r²SCAN+rVV10 gives SiP2 (silicon diphosphide) in No. 58 a density of 3.12 g/cm³, an energy above competing phases of 36 meV/atom, a cohesive energy of 4.11 eV/atom and a states at Fermi level of 0.13 per eV per atom.
r²SCAN+U predicts that La4CuFe2O12 in No. 2 has a density of 6.64 g/cm³, an energy above competing phases of 68 meV/atom and a states at Fermi level of 0.04 per eV per atom.
r²SCAN+D4 gives PSCl3 in No. 160 a density of 1.91 g/cm³ and an energy above competing phases of 6 meV/atom.
r²SCAN+U gives CsCo2F7 in No. 123 a density of 4.17 g/cm³ and an energy above competing phases of 15 meV/atom.
r²SCAN+rVV10 gives Co5S4Br2 in P-3m1 a density of 4.74 g/cm³, an energy above competing phases of 134 meV/atom, a cohesive energy of 4.05 eV/atom and a states at Fermi level of 0.64 per eV per atom.
r²SCAN predicts that TmPd2Si2 in I4/mmm has a density of 8.74 g/cm³, an energy above competing phases of -71 meV/atom and a states at Fermi level of 0.43 per eV per atom.
r²SCAN gives Be2VO3F3 in No. 24 a density of 2.18 g/cm³ and a cohesive energy of 5.62 eV/atom.
r²SCAN gives Co6RhIr in No. 225 a density of 11.24 g/cm³, a cohesive energy of 5.11 eV/atom and a states at Fermi level of 0.76 per eV per atom.
PBE predicts that CePt in No. 63 has a density of 11.75 g/cm³, a cohesive energy of 6.02 eV/atom and a states at Fermi level of 2.79 per eV per atom.
r²SCAN gives Sc4Sn3 in No. 220 a density of 5.32 g/cm³, an energy above competing phases of 13 meV/atom, a cohesive energy of 4.42 eV/atom and a states at Fermi level of 0.18 per eV per atom.
r²SCAN+U gives Cs9Cr5O12Cl12 in No. 87 a density of 3.11 g/cm³ and an energy above competing phases of 73 meV/atom.
r²SCAN+rVV10 predicts that CrS (chromium(II) sulfide) in No. 139 has a density of 3.67 g/cm³, a cohesive energy of 4.05 eV/atom and a states at Fermi level of 0.062 per eV per atom. Experiment gives CrS (phase not stated) a density of 4.1 g/cm³ and a cohesive energy of 824 kJ/mol (heats of formation).
r²SCAN predicts that LiInS2 in Pna21 has a density of 3.37 g/cm³ and a cohesive energy of 3.61 eV/atom. As measured, it has a density of 3.54 g/cm³ (orthorhombic).
r²SCAN+U gives La2Ni2O5 in No. 15 a density of 6.88 g/cm³ and an energy above competing phases of 92 meV/atom.
r²SCAN gives Zr2TiRu3As3 in No. 38 a density of 8.79 g/cm³, an energy above competing phases of 11 meV/atom, a cohesive energy of 5.73 eV/atom and a states at Fermi level of 0.60 per eV per atom.
r²SCAN+rVV10 gives K2NaInAs2 in No. 72 a density of 3.53 g/cm³, an energy above competing phases of 8 meV/atom and a cohesive energy of 2.61 eV/atom. In experiments on K2NaInAs2 (orthorhombic), the density is 3.461 g/cm³ (calculated from X-ray cell).
r²SCAN+rVV10 predicts that Ba6N3HI2 in No. 164 has a density of 5.42 g/cm³, an energy above competing phases of 12 meV/atom and a cohesive energy of 3.86 eV/atom.
r²SCAN gives Ca2SiB7 in No. 65 a density of 2.62 g/cm³, an energy above competing phases of 94 meV/atom, a cohesive energy of 5.62 eV/atom and a states at Fermi level of 0.12 per eV per atom.
r²SCAN gives WSbO5F in No. 9 a density of 4.91 g/cm³, an energy above competing phases of 10 meV/atom and a cohesive energy of 5.21 eV/atom.
r²SCAN+rVV10 gives V2O5 in C2/m a density of 3.50 g/cm³ and a cohesive energy of 5.94 eV/atom. As measured, V2O5 (Pmmn) has a density of 3.35 g/cm³ (298 K). As measured, V2O5 (orthorhombic, Pmmn) has a cohesive energy of 3802 kJ/mol (atomization energy at 0 K).
r²SCAN predicts that Pt2Al3 in P-3m1 has a density of 9.82 g/cm³, an energy above competing phases of -59 meV/atom, a cohesive energy of 5.51 eV/atom and a states at Fermi level of 0.17 per eV per atom. Experiment gives Pt2Al3 (phase not stated) a density of 9.862 g/cm³ (phase stable below 1794 K, X-ray).
r²SCAN predicts that CeNi2Sb2 in No. 139 has a density of 8.23 g/cm³, an energy above competing phases of 55 meV/atom, a cohesive energy of 4.31 eV/atom and a states at Fermi level of 0.40 per eV per atom.
r²SCAN predicts that Li2BeSi in F-43m has a density of 1.79 g/cm³, an energy above competing phases of 51 meV/atom and a cohesive energy of 3.08 eV/atom.
r²SCAN+rVV10 gives FeOF in Pmmn a density of 4.63 g/cm³, an energy above competing phases of 81 meV/atom and a cohesive energy of 4.95 eV/atom. Measurements on FeOF (rutile, P42/mnm) find a density of 4.55 g/cm³ (single crystal, X-ray density, X-ray cell).